First-principles data

Crystal, Space group, Functional, Remark, Result
RuAl₂, "Fddd, #70", r²SCAN + spin-orbit coupling, "The undoped crystal's own electrons and holes change the coefficient by 10 μV/K or more up to 10¹⁸ per cm³ at 300 K, up to 10¹⁹ at 600 K and up to 10¹⁹ at 900 K, and the second set's often at heavier doping and lower temperature too. Those values hang on the gap, and on giving electrons and holes the same relaxation time. HSE06 gives these bands a gap of 0.58 eV", undoped conductivity over relaxation time (300 K) 0.10 ×10¹⁸ per Ω m s; undoped conductivity over relaxation time (600 K) 1.2 ×10¹⁸ per Ω m s; undoped conductivity over relaxation time (900 K) 3.5 ×10¹⁸ per Ω m s
Hg₄Te₂SeS, "I4̄2m, #121", HSE06 + spin-orbit coupling, -, undoped conductivity over relaxation time (300 K) 0.51 ×10¹⁸ per Ω m s; undoped conductivity over relaxation time (600 K) 1.5 ×10¹⁸ per Ω m s; undoped conductivity over relaxation time (900 K) 2.8 ×10¹⁸ per Ω m s
RhSeF, "P3m1, #156", HSE06 + spin-orbit coupling, -, undoped conductivity over relaxation time (900 K) 0.00016 ×10¹⁸ per Ω m s
BaBi₂O₅, "Cmcm, #63", HSE06 + spin-orbit coupling, -, "undoped conductivity over relaxation time (c, 300 K) 9.8 ×10¹⁸ per Ω m s; undoped conductivity over relaxation time (c, 600 K) 21 ×10¹⁸ per Ω m s; undoped conductivity over relaxation time (c, 900 K) 33 ×10¹⁸ per Ω m s"
ErB₂C₂, "P4/mbm, #127", HSE06, -, "undoped conductivity over relaxation time (a, 300 K) 640 ×10¹⁸ per Ω m s; undoped conductivity over relaxation time (a, 600 K) 640 ×10¹⁸ per Ω m s; undoped conductivity over relaxation time (a, 900 K) 640 ×10¹⁸ per Ω m s; undoped conductivity over relaxation time (c, 300 K) 640 ×10¹⁸ per Ω m s; undoped conductivity over relaxation time (c, 600 K) 630 ×10¹⁸ per Ω m s; undoped conductivity over relaxation time (c, 900 K) 620 ×10¹⁸ per Ω m s"
CrB-type VB, -, r²SCAN + spin-orbit coupling, "The undoped crystal's own electrons and holes change the coefficient by 10 μV/K or more up to 10²¹ per cm³ at 300 K, up to 10²¹ at 600 K and up to 10²¹ at 900 K, and the second set's often at heavier doping and lower temperature too. Those values, of which some even have their sign reversed, hang on the overlap, and on giving electrons and holes the same relaxation time. r2SCAN can close a real gap. HSE06 gives these bands no gap", undoped conductivity over relaxation time (300 K) 340 ×10¹⁸ per Ω m s; undoped conductivity over relaxation time (600 K) 330 ×10¹⁸ per Ω m s; undoped conductivity over relaxation time (900 K) 330 ×10¹⁸ per Ω m s
Mg₂Cd₃TeS₄, "I4̄m2, #119", r²SCAN + spin-orbit coupling, -, undoped conductivity over relaxation time (900 K) 0.0023 ×10¹⁸ per Ω m s
AgInSe₂, "R3̄m, #166", r²SCAN + spin-orbit coupling, "The undoped crystal's own electrons and holes change the coefficient by 10 μV/K or more up to 10²¹ per cm³ at 300 K, up to 10²¹ at 600 K and up to 10²¹ at 900 K, and the second set's often at heavier doping and lower temperature too. Those values hang on the overlap, and on giving electrons and holes the same relaxation time. r2SCAN can close a real gap. HSE06 gives these bands a gap of 0.15 eV", "undoped conductivity over relaxation time (a, 300 K) 25 ×10¹⁸ per Ω m s; undoped conductivity over relaxation time (a, 600 K) 39 ×10¹⁸ per Ω m s; undoped conductivity over relaxation time (a, 900 K) 55 ×10¹⁸ per Ω m s; undoped conductivity over relaxation time (c, 300 K) 37 ×10¹⁸ per Ω m s; undoped conductivity over relaxation time (c, 600 K) 49 ×10¹⁸ per Ω m s; undoped conductivity over relaxation time (c, 900 K) 62 ×10¹⁸ per Ω m s"
BaIrP, P213, HSE06 + spin-orbit coupling, -, undoped conductivity over relaxation time (300 K) 110 ×10¹⁸ per Ω m s; undoped conductivity over relaxation time (600 K) 110 ×10¹⁸ per Ω m s; undoped conductivity over relaxation time (900 K) 110 ×10¹⁸ per Ω m s
Pd₃Si, "Pnma, #62", r²SCAN + spin-orbit coupling, "The undoped crystal's own electrons and holes change the coefficient by 10 μV/K or more up to 10²¹ per cm³ at 300 K, up to 10²¹ at 600 K and up to 10²¹ at 900 K, and the second set's often at heavier doping and lower temperature too. Those values, of which some even have their sign reversed, hang on the overlap, and on giving electrons and holes the same relaxation time", undoped conductivity over relaxation time (300 K) 140 ×10¹⁸ per Ω m s; undoped conductivity over relaxation time (600 K) 150 ×10¹⁸ per Ω m s; undoped conductivity over relaxation time (900 K) 150 ×10¹⁸ per Ω m s
AgIn₅S₈, "F4̄3m, #216", HSE06 + spin-orbit coupling, -, undoped conductivity over relaxation time (600 K) 0.0017 ×10¹⁸ per Ω m s; undoped conductivity over relaxation time (900 K) 0.056 ×10¹⁸ per Ω m s
skutterudite RhAs₃, -, r²SCAN + spin-orbit coupling, "The undoped crystal's own electrons and holes change the coefficient by 10 μV/K or more up to 10¹⁸ per cm³ at 300 K, up to 10¹⁹ at 600 K and up to 10¹⁹ at 900 K, and the second set's often at heavier doping and lower temperature too. Those values hang on the gap, and on giving electrons and holes the same relaxation time. r2SCAN can close a real gap. HSE06 gives these bands a gap of 0.04 eV", undoped conductivity over relaxation time (300 K) 1.1 ×10¹⁸ per Ω m s; undoped conductivity over relaxation time (600 K) 3.2 ×10¹⁸ per Ω m s; undoped conductivity over relaxation time (900 K) 5.8 ×10¹⁸ per Ω m s
Ba₂Sr₂As₂O, "I4/mmm, #139", r²SCAN + spin-orbit coupling, "The undoped crystal's own electrons and holes change the coefficient by 10 μV/K or more up to 10¹⁸ per cm³ at 900 K, and the second set's often at heavier doping and lower temperature too. Those values hang on the gap, and on giving electrons and holes the same relaxation time. r2SCAN usually makes a gap too narrow. HSE06 gives these bands a gap of 1.07 eV", "undoped conductivity over relaxation time (a, 600 K) 0.0016 ×10¹⁸ per Ω m s; undoped conductivity over relaxation time (a, 900 K) 0.042 ×10¹⁸ per Ω m s; undoped conductivity over relaxation time (c, 600 K) 0.00029 ×10¹⁸ per Ω m s; undoped conductivity over relaxation time (c, 900 K) 0.0071 ×10¹⁸ per Ω m s"
BaGe₂As₂, "P4₂mc, #105", r²SCAN + spin-orbit coupling, "The undoped crystal's own electrons and holes change the coefficient by 10 μV/K or more up to 10¹⁸ per cm³ at 600 K and up to 10¹⁹ at 900 K, and the second set's often at heavier doping and lower temperature too. Those values hang on the gap, and on giving electrons and holes the same relaxation time. r2SCAN usually makes a gap too narrow. HSE06 gives these bands a gap of 0.69 eV", "undoped conductivity over relaxation time (a, 300 K) 0.00047 ×10¹⁸ per Ω m s; undoped conductivity over relaxation time (a, 600 K) 0.079 ×10¹⁸ per Ω m s; undoped conductivity over relaxation time (a, 900 K) 0.55 ×10¹⁸ per Ω m s; undoped conductivity over relaxation time (c, 300 K) 0.00034 ×10¹⁸ per Ω m s; undoped conductivity over relaxation time (c, 600 K) 0.055 ×10¹⁸ per Ω m s; undoped conductivity over relaxation time (c, 900 K) 0.37 ×10¹⁸ per Ω m s"
Cu₂MgSnS₄, "I4̄2m, #121", HSE06 + spin-orbit coupling, -, "undoped conductivity over relaxation time (a, 900 K) 0.00079 ×10¹⁸ per Ω m s; undoped conductivity over relaxation time (c, 900 K) 0.00077 ×10¹⁸ per Ω m s"
wurtzite-derived β-CuGaO₂, -, r²SCAN + spin-orbit coupling, "The undoped crystal's own electrons and holes change the coefficient by 10 μV/K or more up to 10²⁰ per cm³ at 600 K and up to 10²¹ at 900 K, and the second set's often at heavier doping and lower temperature too. Those values, of which some even have their sign reversed, hang on the gap, and on giving electrons and holes the same relaxation time. r2SCAN usually makes a gap too narrow. HSE06 gives these bands a gap of 1.53 eV; The holes are so heavy that they may hop rather than move in bands, which the calculation assumes", "undoped conductivity over relaxation time (a, 300 K) 0.00024 ×10¹⁸ per Ω m s; undoped conductivity over relaxation time (a, 600 K) 0.10 ×10¹⁸ per Ω m s; undoped conductivity over relaxation time (a, 900 K) 0.93 ×10¹⁸ per Ω m s; undoped conductivity over relaxation time (b, 300 K) 0.00064 ×10¹⁸ per Ω m s; undoped conductivity over relaxation time (b, 600 K) 0.25 ×10¹⁸ per Ω m s; undoped conductivity over relaxation time (b, 900 K) 2.0 ×10¹⁸ per Ω m s"
As₅Te₇I, "Cm, #8", HSE06 + spin-orbit coupling, -, undoped conductivity over relaxation time (300 K) 5.7e-05 ×10¹⁸ per Ω m s; undoped conductivity over relaxation time (600 K) 0.044 ×10¹⁸ per Ω m s; undoped conductivity over relaxation time (900 K) 0.46 ×10¹⁸ per Ω m s
CuIn₃Sb₂Te₂, "P4̄m2, #115", r²SCAN + spin-orbit coupling, "The undoped crystal's own electrons and holes change the coefficient by 10 μV/K or more up to 10¹⁹ per cm³ at 300 K, up to 10¹⁹ at 600 K and up to 10²⁰ at 900 K, and the second set's often at heavier doping and lower temperature too. Those values, of which some even have their sign reversed, hang on the gap, and on giving electrons and holes the same relaxation time. r2SCAN usually makes a gap too narrow", undoped conductivity over relaxation time (300 K) 0.35 ×10¹⁸ per Ω m s; undoped conductivity over relaxation time (600 K) 0.98 ×10¹⁸ per Ω m s; undoped conductivity over relaxation time (900 K) 2.1 ×10¹⁸ per Ω m s
Ga2Te3, Imm2, r²SCAN + spin-orbit coupling, "The undoped crystal's own electrons and holes change the coefficient by 10 μV/K or more up to 10¹⁸ per cm³ at 600 K and up to 10¹⁹ at 900 K, and the second set's often at heavier doping and lower temperature too. Those values, of which some even have their sign reversed, hang on the gap, and on giving electrons and holes the same relaxation time. r2SCAN usually makes a gap too narrow. HSE06 gives these bands a gap of 0.92 eV", undoped conductivity over relaxation time (300 K) 0.00011 ×10¹⁸ per Ω m s; undoped conductivity over relaxation time (600 K) 0.062 ×10¹⁸ per Ω m s; undoped conductivity over relaxation time (900 K) 0.63 ×10¹⁸ per Ω m s
Ag₂CuAsO₄, "P1, #1", r²SCAN + spin-orbit coupling, "The undoped crystal's own electrons and holes change the coefficient by 10 μV/K or more up to 10¹⁸ per cm³ at 300 K, up to 10²⁰ at 600 K and up to 10²¹ at 900 K, and the second set's often at heavier doping and lower temperature too. Those values, of which some even have their sign reversed, hang on the gap, and on giving electrons and holes the same relaxation time. r2SCAN usually makes a gap too narrow. HSE06 gives these bands a gap of 1.07 eV", "undoped conductivity over relaxation time (best conducting, 300 K) 0.018 ×10¹⁸ per Ω m s; undoped conductivity over relaxation time (best conducting, 600 K) 0.95 ×10¹⁸ per Ω m s; undoped conductivity over relaxation time (best conducting, 900 K) 4.2 ×10¹⁸ per Ω m s; undoped conductivity over relaxation time (second, 300 K) 0.0091 ×10¹⁸ per Ω m s; undoped conductivity over relaxation time (second, 600 K) 0.48 ×10¹⁸ per Ω m s; undoped conductivity over relaxation time (second, 900 K) 2.2 ×10¹⁸ per Ω m s"
Cu₃VTe₂S₂, "Cmm2, #35", r²SCAN + spin-orbit coupling, "The undoped crystal's own electrons and holes change the coefficient by 10 μV/K or more up to 10¹⁸ per cm³ at 600 K and up to 10¹⁹ at 900 K, and the second set's often at heavier doping and lower temperature too. Those values hang on the gap, and on giving electrons and holes the same relaxation time. r2SCAN usually makes a gap too narrow", "undoped conductivity over relaxation time (a, 600 K) 0.019 ×10¹⁸ per Ω m s; undoped conductivity over relaxation time (a, 900 K) 0.29 ×10¹⁸ per Ω m s; undoped conductivity over relaxation time (b, 600 K) 0.014 ×10¹⁸ per Ω m s; undoped conductivity over relaxation time (b, 900 K) 0.24 ×10¹⁸ per Ω m s; undoped conductivity over relaxation time (c, 600 K) 0.010 ×10¹⁸ per Ω m s; undoped conductivity over relaxation time (c, 900 K) 0.15 ×10¹⁸ per Ω m s"
LiYSe₂, "R3̄m, #166", r²SCAN + spin-orbit coupling, -, "undoped conductivity over relaxation time (a, 900 K) 8.2e-05 ×10¹⁸ per Ω m s; undoped conductivity over relaxation time (c, 900 K) 8.4e-05 ×10¹⁸ per Ω m s"
Cu2InGaTe4, I-4, HSE06 + spin-orbit coupling, -, "undoped conductivity over relaxation time (a, 600 K) 0.00017 ×10¹⁸ per Ω m s; undoped conductivity over relaxation time (a, 900 K) 0.0086 ×10¹⁸ per Ω m s; undoped conductivity over relaxation time (c, 600 K) 0.00015 ×10¹⁸ per Ω m s; undoped conductivity over relaxation time (c, 900 K) 0.0071 ×10¹⁸ per Ω m s"
MgTiNi₂Sb₂, "I4̄2d, #122", HSE06 + spin-orbit coupling, -, undoped conductivity over relaxation time (300 K) 6.2e-05 ×10¹⁸ per Ω m s; undoped conductivity over relaxation time (600 K) 0.036 ×10¹⁸ per Ω m s; undoped conductivity over relaxation time (900 K) 0.42 ×10¹⁸ per Ω m s
ZnSnSbAs, "Cc, #9", r²SCAN + spin-orbit coupling, "The undoped crystal's own electrons and holes change the coefficient by 10 μV/K or more up to 10¹⁸ per cm³ at 300 K, up to 10¹⁹ at 600 K and up to 10¹⁹ at 900 K, and the second set's often at heavier doping and lower temperature too. Those values, of which some even have their sign reversed, hang on the gap, and on giving electrons and holes the same relaxation time. r2SCAN usually makes a gap too narrow. HSE06 gives these bands a gap of 0.45 eV", "undoped conductivity over relaxation time (best conducting, 300 K) 0.13 ×10¹⁸ per Ω m s; undoped conductivity over relaxation time (best conducting, 600 K) 0.75 ×10¹⁸ per Ω m s; undoped conductivity over relaxation time (best conducting, 900 K) 2.0 ×10¹⁸ per Ω m s; undoped conductivity over relaxation time (second, 300 K) 0.077 ×10¹⁸ per Ω m s; undoped conductivity over relaxation time (second, 600 K) 0.47 ×10¹⁸ per Ω m s; undoped conductivity over relaxation time (second, 900 K) 1.3 ×10¹⁸ per Ω m s"